InSi2P (Pmn21) was studied in r2SCAN+rVV10, where its E<sub>f</sub> equals -0.12 eV per atom. Within r2SCAN meta-GGA, Ti<sub>8</sub>CO<sub>4</sub> (P-4m2) is found to have a volume per atom of 11.5 Å³ per atom. Mn<sub>3</sub>BeB<sub>16</sub> (P2/m) was studied in r2SCAN meta-GGA, where its volume per atom equals 7.2 Å³ per atom. Cu6InGe (Pmm2) was studied in r2SCAN+rVV10, where its calculated band gap equals 0.00 eV. Rb3TlRu2O8 (P-3m1) was studied in r2SCAN meta-GGA, where its formation energy relative to the convex hull equals 30 meV atom⁻¹, its cohesive energy per atom equals 4.15 eV per atom, its ρ equals 4.72 g/cm3 and its formation energy with SOC equals -1.309 eV per atom. Y<sub>3</sub>Ir<sub>2</sub>In (P4/mmm) was studied in r2SCAN meta-GGA, where its interband ε<sub>2</sub> at 0.5 eV equals 54, its interband ε<sub>2</sub> at 0.75 eV equals 41, its interband ε<sub>2</sub> at 1 eV equals 32, its interband ε<sub>2</sub> at 1.25 eV equals 21, its interband ε<sub>2</sub> at 1.5 eV equals 16 and its interband ε<sub>2</sub> at 2 eV equals 13. An antimony vacancy (V<sub>Sb</sub>) in ordered Ga<sub>0.5</sub>Al<sub>0.5</sub>Sb (P-4m2) (optimal growth conditions for forming the defect) was studied in r2SCAN+rVV10 with HSE06 band edges, where its formation energy (E<sub>F</sub> = E<sub>g</sub>/2) equals 2.99 eV. Within r2SCAN meta-GGA, Ca8H2As4O (I4/mmm) is found to have a hydrogen electric field gradient (V<sub>zz</sub>) of -0.024 ×10²¹ V/m², an asymmetry parameter η of the H EFG tensor of 0.00, a magnitude of e²qQ/h at the H site of 0.0017 MHz, a highest-frequency H NQR line of 0.0013 MHz, an oxygen electric field gradient (V<sub>zz</sub>) of 4.42 ×10²¹ V/m² and an asymmetry parameter η of the O EFG tensor of 0.00. Within r2SCAN meta-GGA, SrCuAu<sub>4</sub>Sn<sub>2</sub> (R-3m) is found to have an avg. Bader charge (Sr) of 1.46 e, an avg. Bader charge (Cu) of 0.36 e, an avg. Bader charge (Au) of -0.73 e and an avg. Bader charge (Sn) of 0.55 e. Nb<sub>4</sub>NiB (P4/mcc) was studied in r2SCAN meta-GGA, where its interband ε<sub>2</sub> at 3 eV equals 18 and its interband ε<sub>2</sub> at 5 eV equals 11. NiAs-type TiSe (P63/mmc) was studied in r2SCAN meta-GGA, where its mean combined spin moment of each Ti atom and the polarization it induces equals 1.23 μ_B. Within r2SCAN meta-GGA, KSbO3-type La<sub>3</sub>Ir<sub>3</sub>O<sub>11</sub> is found to have a Weiss temperature θ<sub>W</sub> of -27 K.